{"compound": "ordered SnAs₀.₈P₀.₂", "space_group": "I4/mmm, no. 139", "system": "119Sn Mössbauer spectrum", "method": "DFT-r2SCAN", "⟨δ⟩ relative to CaSnO₃ or SnO₂ [mm/s]": 2.52}
{"compound": "Sn₃RhCa", "space_group": "I4mm, no. 107", "system": "119Sn Mössbauer spectrum", "method": "DFT-r2SCAN", "⟨δ⟩ relative to CaSnO₃ or SnO₂ [mm/s]": 2.12}
{"compound": "Ba5Ga2Sn5", "space_group": "C2/m", "system": "119Sn Mössbauer spectrum", "method": "DFT-r2SCAN", "⟨δ⟩ relative to CaSnO₃ or SnO₂ [mm/s]": 2.16}
{"compound": "Sn₃O₄", "space_group": "P4₂/mbc, no. 135", "system": "119Sn Mössbauer spectrum", "method": "DFT-r2SCAN", "⟨δ⟩ relative to CaSnO₃ or SnO₂ [mm/s]": 2.11}